First-principles data

r2SCAN+SOC predicts that CaTeF6 (space group No. 12) has a spin-splitting energy ΔE (VB) of 0.00 meV, an α (VB spin splitting) of 0.00 eV Å, a conduction-band spin splitting of 0.00 meV and a spin-splitting parameter α of the conduction band of 0.00 eV Å.

r2SCAN meta-GGA predicts that Hf4MgLa8O20 (space group No. 6) has a b-axis hole mass m_h,b of 1.4 m0.

r2SCAN meta-GGA gives sodalite-type Mg4P6N12S (remark: signs depend on the cell's orientation) a linear EO (Pockels) coefficient r41 of -0.91 pm/V.

r2SCAN+D3(BJ) gives VTi2WO8 (space group No. 65) (remark: not the ground state) a calculated E_g of 0.00 eV.

r2SCAN meta-GGA predicts that margarite (CaAl4Si2O12H2) has a stiffness coefficient c46 of 0.5 GPa.

r2SCAN meta-GGA predicts that BaCaCdSe3 (space group Cmcm) (remark: without LO-TO splitting) has a highest phonon wavenumber at q = 0 (without LO–TO splitting) of 222 cm⁻¹.

r2SCAN meta-GGA predicts that Ta3Pt (space group Pm-3n) has a L* of 83, a CIELAB a* (+ red, − green) of 0.00 and a CIELAB chroma C* of 4.

r2SCAN+rVV10 gives SnLa4SbSe2 (space group No. 10) an average Bader charge of La of 1.57 e, an average Bader charge of Sn of -1.75 e, an average Bader charge of Sb of -1.66 e and an average Bader charge of Se of -1.43 e.

r2SCAN meta-GGA predicts that CuHg2AlTe4 (space group I-4) has an optical dielectric constant calculated with r2SCAN of 11.42.

r2SCAN meta-GGA gives Sn2PbSrO6 (space group No. 146) (uniaxial strain ∥ [0001]: +1.6%) a length of lattice vector a of 5.557 angstrom, a c-axis length of 17.13 angstrom, a calculated density of 6.830 g cm⁻³, an average nearest-neighbour interatomic distance of 2.133 angstrom, a minimum first-shell coordination distance d_min of Pb of 2.340 angstrom and a maximum distance from Pb to its first-shell neighbors of 2.340 angstrom.

r2SCAN meta-GGA gives GaIn4Ag (space group No. 140) an ε_2 at 3 eV excluding the intraband (Drude) term of 6.5 and an ε_2 at 5 eV excluding the intraband (Drude) term of 1.5.

DFT (PBEsol) predicts that AgAuCa6(100) surface (space group No. 139) (thickness t = 10.4 Å) has a calculated E_g of 0.00 eV.